Calculated properties

At the r²SCAN level, RhNiCo₆ (space group #38) shows an average Bader charge of Co of 0.11 e, an average Bader charge of Ni of -0.13 e and an average Bader charge of Rh of -0.53 e. At the r²SCAN level, Pd₃Rh₃Sc₂ (space group #47) shows a mean atomic volume of 15.2 Å³ per atom.